{"compound": "SrMgSi", "space_group": "Pnma", "method": "r2SCAN", "unit-cell volume (12 atoms) [Å³]": 304.4}
{"compound": "CoPtSi4", "space_group": "I41/amd", "method": "PBEsol", "unit cell volume (24 atoms) [Å³]": 338.0}
{"compound": "Ir₄Si", "space_group": "Cmmm", "method": "r2SCAN", "cell volume (Z = 2) [Å³]": 146.1}
{"compound": "Ba2LaRuO6", "space_group": "P-1", "method": "MACE-MPA-0+D3(BJ) (machine-learned potential)", "unit cell volume [Å³]": 158.3, "number of atoms in the cell": 10}
{"compound": "C₁₂H₃₂Cl₂CuN₄O₈", "space_group": "P1̄", "method": "r2SCAN+rVV10", "cell volume (Z = 1) [Å³]": 499.7}
{"compound": "Mg₃Ag₂Ga₄Al₂", "space_group": "P3̄m1", "method": "MACE-MPA-0 (machine-learned potential)", "volume of the conventional unit cell [Å³]": 212.6, "number of atoms in the cell": 11, "volume per atom [Å³]": 19.33}
{"compound": "delta-TaNi₃", "method": "MACE-MPA-0 (machine-learned potential)", "conventional cell volume (Z = 2) [Å³]": 98.92}
{"compound": "CuPt-ordered InAlP2", "space_group": "R3m", "method": "MACE-MPA-0 (machine-learned potential)", "cell volume V (hexagonal axes, 12 atoms) [Å³]": 282.6}
{"compound": "Ga2PAs", "space_group": "Pmn21", "method": "LDA", "unit cell volume [Å³]": 166.4, "number of atoms in the cell": 8, "volume per atom [Å³]": 20.81}
{"compound": "Zn₂Cd₂SSeTe₂", "space_group": "Fmm2", "method": "Stillinger-Weber (force field)", "unit-cell volume [Å³]": 870.2, "number of formula units Z": 4}
{"compound": "Zn₂SeTe", "space_group": "P6̄m2", "method": "WC", "unit cell volume [Å³]": 82.55, "number of formula units Z": 1}
{"compound": "Ga₂Sn₂S₅", "space_group": "Pna2₁", "method": "PBEsol", "volume of the unit cell (Z = 4) [Å³]": 824.0}
{"compound": "PdCo₂Si₄", "space_group": "R3̄m", "method": "MACE-MPA-0 (machine-learned potential)", "conventional cell volume (hexagonal axes, Z = 3) [Å³]": 287.7}
{"compound": "Y₂Au₂Ga", "space_group": "Cmmm", "method": "HSEsol", "unit cell volume (10 atoms) [Å³]": 216.2}
{"compound": "Ba₂ZrS₂Te₂", "space_group": "I4/mmm", "method": "SevenNet-0 (machine-learned potential)", "cell volume (14 atoms) [Å³]": 452.9}
{"compound": "AgCl₃", "space_group": "R3̄m", "method": "optB88-vdW", "volume of the unit cell (hexagonal axes) [Å³]": 315.5, "number of atoms in the cell": 12, "volume per atom [Å³]": 26.29}
{"compound": "Hf₅Ge₃B", "space_group": "P6₃/mcm", "method": "r2SCAN", "cell volume V [Å³]": 310.3, "number of atoms in the cell": 18}
{"compound": "Ba₂HfS₄", "space_group": "I4/mmm", "method": "r2SCAN", "cell volume [Å³]": 386.7, "number of atoms in the cell": 14}
{"compound": "NbW2MoB4", "space_group": "Amm2", "method": "MS-PBEl", "volume of the conventional unit cell [Å³]": 168.8, "number of formula units Z": 2}
{"compound": "WO3", "space_group": "Pm-3m", "method": "PET-OMAD-S (machine-learned potential)", "conventional cell volume [Å³]": 55.13, "number of formula units Z": 1}
{"compound": "LaHTeS", "space_group": "Pm", "method": "MS1", "conventional cell volume (Z = 2) [Å³]": 216.4}
{"compound": "barium hexafluorostannate (BaSnF₆)", "space_group": "P2/m", "method": "PBE", "volume of the unit cell [Å³]": 135.1, "number of atoms in the cell": 8}
{"compound": "DyFe4Si2", "space_group": "Pnnm", "method": "r2SCAN", "volume of the unit cell [Å³]": 198.1, "number of atoms in the cell": 14, "volume per atom [Å³]": 14.15}
{"compound": "ZrNi₂B₂C", "space_group": "P4/nmm", "method": "r2SCAN", "volume of the unit cell (Z = 2) [Å³]": 121.4, "volume per atom [Å³]": 10.12}